First-principles data

When C₆H₉Br₂IN₂ [P-1, No. 2] is calculated with r2SCAN+rVV10, the H–N nearest-neighbor distance is 1.01 Å, the C–H nearest-neighbor distance is 1.08 Å, the C–N nearest-neighbor distance is 1.34 Å, the nearest-neighbour spacing d(C–C) is 1.37 Å, the H–Br nearest-neighbor distance is 2.55 Å and the I–Br nearest-neighbor distance is 2.70 Å.
When B₅N₂P₂As [I-4m2, No. 119] is calculated with BEEF-vdW, the incompressibility is 191 GPa.
We ran DFT-r2SCAN on MgZr2Fe [P4/mmm] and found that its E_form is 0.02 eV atom⁻¹.
When Ga2AlP2Sb [Imm2] is calculated with DFT-PBEsol (remark: without LO-TO splitting), the highest Γ-point phonon frequency is 426 cm⁻¹.